Computed values

Pu$_2$AsO$_2$ (P-3m1)
functional: r2SCAN
average Bader charge of Pu: 1.98 e
average Bader charge of As: -1.35 e
average Bader charge of O: -1.31 e

TiCe$_3$K$_3$S$_8$ (R-3m)
functional: r2SCAN+rVV10
average Bader charge of K: 0.81 e
average Bader charge of Ce: 1.88 e
average Bader charge of Ti: 1.91 e
average Bader charge of S: -1.25 e